Calculated properties

Q: What does DFT (r2SCAN) give for RuMo$_{3}$ in Immm?
A: The cell volume (Z = 2) is 121.5 Å³.

Task: estimate the DFT-PBE result for Mn$_{4}$MoBP in Cmc2$_{1}$.
Answer: unit cell volume 620.5 Å³ and number of formula units Z 8

Task: estimate the DFT (r2SCAN) result for Cs$_{2}$SeF$_{2}$Cl$_{4}$ in I4/mmm.
Answer: unit cell volume (Z = 2) 523.0 Å³

Task: estimate the DFT (LDA) result for Rb$_{2}$PoI$_{6}$ in I4/m.
Answer: unit-cell volume 735.8 Å³, number of atoms in the cell 18 and volume per atom 40.88 Å³